Task: estimate the r2SCAN+U+rVV10 result for MnGeO₂ (P2₁, no. 4).
Answer: net moment 0.00 μB/formula unit

Task: estimate the LDA result for the calcium lanthanum cobalt oxide CaLa₂CoO₆ (R3̄, no. 148).
Answer: net magnetic moment 1.0 μB per formula unit

Task: estimate the PBEsol result for the thallium arsenide Tl₂As (P6̄2m, no. 189).
Answer: magnetic moment per formula unit 0.00 μB

Task: estimate the r2SCAN result for the barium oxide Ba₃O (P6₃/mcm, no. 193).
Answer: total spin moment 1.15 μB/formula unit

Q: What does r2SCAN+rVV10 give for GaCl2F (Immm)?
A: The total magnetic moment per formula unit is 0.00 μB.

Q: What does r2SCAN+U give for PuOF₂ (C2/c, no. 15)?
A: The magnetic moment is 4.0 μB per formula unit.

Task: estimate the PBE result for Sr3PbN (Pm-3m).
Answer: net moment 0.00 μB/formula unit

Q: What does HSE06 give for InMnOSe (P4/nmm, no. 129) (remark: another spin order may be lower)?
A: The net magnetic moment is 3.67 μB/formula unit.